With r²SCAN, we obtain for BiCuO3 (P21/c) (evaluated at temperature T = 600 K) a κph of 1.7 W m-1 K-1, a kL (no isotope scattering) of 1.7 W m-1 K-1, a lattice thermal conductivity of a polycrystal with 100 nm grains of 1.4 W m-1 K-1, a lattice thermal diffusivity (D_lat) of 0.60 mm²/s, a volumetric heat capacity at constant volume of 2.85 MJ/(m³ K) and a heat-capacity-weighted relative anharmonic linewidth (% of phonon frequency) of 4.3.